Simulation summary

When monoclinic La₂IrRu₂Ni (C2/m) is calculated with optPBE-vdW, the unit cell volume is 225.1 Å³, the number of atoms in the cell is 12 and the volume per atom is 18.76 Å³.
We ran PBE on orthorhombic HoPd₂Ge (Pnma) and found that its cell volume V is 294.2 Å³ and its number of atoms in the cell is 16.
When Y2AuPd (Fm-3m) is calculated with r²SCAN, the volume of the conventional unit cell is 356.2 Å³ and the number of atoms in the cell is 16.
We ran r²SCAN on tetragonal Ni₃Pt₄Sn (I4/mmm) and found that its unit cell volume is 226.6 Å³ and its number of atoms in the cell is 16.